Computed values

According to r2SCAN+rVV10, BC:H glass (48 at.% B, 37 at.% C and 15 at.% H, 2.484 g/cm3) (remark: a learned potential made the glass; the glass is under strong stress) has a lattice vibrational entropy at 300 K of 0.694 k_B per atom and a ZPE of 162 meV atom⁻¹.